DFT results

Formula  Space group  Functional  Remark  Result
CuNa2O2  I4/mmm, #139  PBEsol  -  ΔHf -1.05 eV per atom
Nb7Zr2Se  P4/mmm, #123  r2SCAN+rVV10  -  atomic volume 18.5 Å3/atom
In2PtI8  C2/m, #12  r2SCAN+rVV10  the crystal is unstable  decomposition energy for loss of solid I 0.06 eV per I atom
SrBr2  P-3m1  the Bethe-Salpeter equation (on r2SCAN's bands)  -  Eb^BSE (lowest singlet exciton) 0.730 eV; E(first bright exciton) − E(S1) 0.000 meV; total oscillator strength density of the lowest-lying bright exciton 1.17 per nm³; singlet–triplet exchange splitting of the lowest exciton 95.4 meV